## ScAl7N8 in Cm, interstitial Al
r2SCAN with HSE06 band edges results
transition level above valence band (+1/0): 4.34 eV
transition level below conduction band (+1/0): 1.01 eV

## monoclinic NaSbS₂ in C2/c, interstitial sulfur
r2SCAN with HSE06 band edges results
remark: further charges may be stable
transition level above valence band (0/-2): 1.08 eV
transition level below conduction band (0/-2): 0.49 eV

## barium bismuth oxide (Ba₂Bi₂O₅) in P2₁/c, interstitial bismuth
r2SCAN with HSE06 band edges results
remark: further charges may be stable
transition level above valence band (+3/+1): 1.74 eV
transition level below conduction band (+3/+1): 1.20 eV
transition level above valence band (+1/-1): 2.57 eV
transition level below conduction band (+1/-1): 0.37 eV

## diamond cubic Si in Fd-3m, C on Si's site next to Pt on Si's site
DFT-r2SCAN results
transition level above valence band (0/-1): 0.72 eV

## lead zirconium titanium oxide (Pb₄ZrTi₃O₁₂) in I4mm, aluminum-for-zirconium substitution
r2SCAN with HSE06 band edges results
remark: further charges may be stable
transition level above valence band (0/-1): 0.11 eV
transition level below conduction band (0/-1): 3.22 eV

## A-La₂O₃, nitrogen-for-oxygen substitution adjacent to an oxygen monovacancy
PBE0 results
remark: the host may rearrange around N_O–v_O(+8); N_O–v_O(+8) may not be converged; N_O–v_O(+7) has rearranged away from the named sites; N_O–v_O(+7) may not be converged; a level of N_O–v_O may be missing
transition level above valence band (+8/+7): 0.91 eV

## orthorhombic Ta₃N₅, lanthanum-for-tantalum substitution, site 8f at 0 0.13 0.56
DD-RSH-CAM results
transition level above valence band (+4/0): 0.78 eV
transition level below conduction band (+4/0): 1.57 eV
transition level above valence band (0/-2): 1.51 eV
transition level below conduction band (0/-2): 0.84 eV

## ZnCN₂ in I-42d, sulfur-for-nitrogen substitution
r2SCAN with HSE06 band edges results
remark: further charges may be stable
transition level above valence band (+1/-1): 2.76 eV
transition level below conduction band (+1/-1): 2.14 eV

## LaBi3Te6 in P21/m, interstitial Bi
DFT-HSE06 results
remark: further charges may be stable
transition level above valence band (+3/+2): 0.46 eV
transition level below conduction band (+3/+2): 0.67 eV
transition level above valence band (+2/+1): 0.51 eV
transition level below conduction band (+2/+1): 0.62 eV

## 2H-WSe₂ in P6₃/mmc, niobium-for-tungsten substitution adjacent to a tungsten monovacancy
DFT-HSE06 results
remark: at or just beyond a band edge in HSE06
transition level above valence band (+1/0): -0.06 eV
transition level below conduction band (+1/0): 1.51 eV

## silver zinc gallium selenide (AgZn₂GaSe₄) in I-42m, gallium monovacancy
DFT-HSE06 results
remark: further charges may be stable
transition level above valence band (+1/0): 0.74 eV
transition level below conduction band (+1/0): 1.09 eV
transition level above valence band (-1/-2): 1.16 eV

## Al₂Ge₂O₇ in C2/c, nitrogen-for-oxygen substitution, site 8f at 0.1 0.08 0.1
r2SCAN with HSE06 band edges results
transition level above valence band (0/-1): 2.81 eV
transition level below conduction band (0/-1): 2.82 eV

## TeO₃ in R-3c, interstitial hydrogen
r2SCAN with HSE06 band edges results
transition level above valence band (+1/0): 2.88 eV
transition level below conduction band (+1/0): 0.05 eV

## scandium gallium oxide (Sc₃GaO₆) in R-3, oxygen monovacancy, site 18f at 0.03 0.21 0.4
r2SCAN with HSE06 band edges results
remark: further charges may be stable
transition level above valence band (+2/+1): 3.39 eV
transition level below conduction band (+2/+1): 2.87 eV
transition level above valence band (+1/0): 3.59 eV
transition level below conduction band (+1/0): 2.68 eV

## 4H-SiC, scandium-for-silicon substitution adjacent to interstitial oxygen
DFT-r2SCAN results
transition level above valence band (+1/0): 0.04 eV
transition level above valence band (0/-1): 0.82 eV
transition level above valence band (-1/-3): 2.40 eV

## magnesium cadmium oxide (MgCdO₂) in R-3m, interstitial magnesium
r2SCAN with HSE06 band edges results
remark: further charges may be stable
transition level above valence band (+2/+1): 2.75 eV
transition level below conduction band (+2/+1): 0.18 eV

## SrCa8As6 in R-3, interstitial Ca
r2SCAN+rVV10 with HSE06 band edges results
remark: further charges may be stable
transition level above valence band (+2/+1): 1.81 eV
transition level below conduction band (+2/+1): 0.24 eV
transition level above valence band (+1/0): 1.99 eV
transition level below conduction band (+1/0): 0.06 eV

## BeZnSi₂P₄ in I-4, cerium-for-zinc substitution
DFT-HSE06 results
transition level above valence band (+1/0): 1.70 eV
transition level below conduction band (+1/0): 0.27 eV

## silver copper gallium selenide (AgCuGa₂Se₄) in I-4, gallium monovacancy, site 2d at 0 0.5 0.75
r2SCAN with HSE06 band edges results
remark: further charges may be stable
transition level above valence band (-1/-2): 0.37 eV
transition level below conduction band (-1/-2): 0.94 eV
transition level above valence band (-2/-3): 1.24 eV
transition level below conduction band (-2/-3): 0.06 eV

## Ca₆Sb₂AsP in P2₁/c, carbon-for-arsenic substitution
r2SCAN+rVV10 with HSE06 band edges results
transition level above valence band (+1/0): 0.18 eV
transition level below conduction band (+1/0): 1.51 eV
transition level above valence band (0/-1): 0.80 eV
transition level below conduction band (0/-1): 0.89 eV

## barium bismuth tantalum oxide (Ba₂BiTaO₆) in C2/m, lanthanum-for-barium substitution
DFT-HSE06 results
remark: The perfect crystal gains by a distortion that a defect or a carrier set off in another calculation, so it is probably unstable at 0 K, and these numbers are for the undistorted form
transition level above valence band (+1/-1): 3.01 eV
transition level below conduction band (+1/-1): 0.52 eV

## Cs2Sn(NH2)6 in P-3, N vacancy
r2SCAN+rVV10 with HSE06 band edges results
transition level above valence band (+1/0): 3.10 eV
transition level below conduction band (+1/0): 1.15 eV
transition level above valence band (0/-1): 3.34 eV
transition level below conduction band (0/-1): 0.90 eV

## copper magnesium indium sulfide (CuMg₂InS₄) in I-42m, sulfur monovacancy
DFT-HSE06 results
transition level above valence band (+2/0): 0.70 eV
transition level below conduction band (+2/0): 1.70 eV
transition level above valence band (0/-2): 2.39 eV
transition level below conduction band (0/-2): 0.01 eV

## ullmannite-type IrSbSe in P2₁3, interstitial hydrogen
r2SCAN with HSE06 band edges results
transition level above valence band (+1/-1): 1.48 eV
transition level below conduction band (+1/-1): 0.42 eV